Task: estimate the PET-OMat-S (machine-learned potential) result for rock-salt chromium monocarbide (biaxially strained by -0.8% in the (110) plane).
Answer: lowest optical-branch frequency at the BZ center (negative for an imaginary mode) 416.2 cm⁻¹

Q: What does r2SCAN give for MgCoZn12 (C2/m)?
A: The ω_p is 5.52 eV, the root mean square (RMS) electron velocity on the Fermi surface is 8.30 ×10⁵ m/s, the ρ·λ is 14.2 ×10⁻¹⁶ Ω m², the smallest intraband plasma frequency is 5.12 eV, the plasma frequency along the direction where it is highest is 6.02 eV and the resistivity scaling figure of merit ρλ for the best axis is 12.3 ×10⁻¹⁶ Ω m².

Q: What does HSE06 give for the (110) surface of Ni8P (I4/mmm) (10.3 Å film) (remark: doubtful: the cells may be in different spin or electronic states, so their differences needn't come from the stated change)?
A: The net magnetization is 0.70 μ_B/atom.

Q: What does r2SCAN give for Ba3Nb2O7 (I4/mmm)?
A: The mean Bader charge on barium atoms is 1.54 e, the mean Bader charge on niobium atoms is 2.46 e and the mean Bader charge on oxygen atoms is -1.36 e.

Task: estimate the r²SCAN with HSE06's shift result for tantalum gallium niobium oxide glass (Ga/(Ta+Ga+Nb) = 0.18, Nb/(Ta+Ga+Nb) = 0.05) (remark: a learned potential made the glass).
Answer: calculated Tauc gap 4.694 eV and RI at 633 nm 2.029

Q: What does r2SCAN give for LiBi2RuO6 (P2_1/c)?
A: The average volume per atom is 12.2 A^3/atom.

Q: What does r2SCAN give for Ag6Si2O7 (silver disilicate) (P2/c)?
A: The valence-band separation E_v1 − E_v2 is 0.00 eV.

Q: What does r2SCAN give for TiNb2C2 (R-3m)?
A: The average volume per atom is 12.5 A^3/atom.